Formula, Space group, Theory, Plasma frequency ωp [eV], "vF,rms [×10⁵ m/s]", Product of electrical resistivity ρ and carrier mean free path λ [×10⁻¹⁶ Ω m²], Minimum unscreened plasma frequency [eV], Plasma frequency along the direction where it is highest [eV], Figure of merit ρλ along the optimal transport axis [×10⁻¹⁶ Ω m²]
Sc2MnFe2, Pmmn, r²SCAN, 1.94, 1.83, 27.6, 1.35, 2.64, 17.9
YNi4Zn8, I4/mmm, r²SCAN, 5.08, 5.38, 10.7, 4.10, 5.51, 9.39
Pd2PtZn4, Cmmm, r²SCAN, 5.21, 7.60, 14.7, 4.11, 5.71, 12.3
Sc2Ru5GeB2, P4/mbm, r²SCAN, 3.70, 2.91, 12.4, 2.60, 5.26, 7.15